Simulation summary

Q: What does r2SCAN+rVV10 give for BaTe2F10 (C2/c, monoclinic)?
A: The highest phonon frequency ω_max is 628 cm^-1, the frequency of the highest longitudinal optical (LO) mode at the Γ point is 628 cm^-1, the centroid of the phonon DOS is 257 cm^-1, the TD derived from the average phonon frequency is 493 K, the maximum phonon gap is 36 cm^-1 and the vibrational energy at 0 K is 47.8 meV/atom.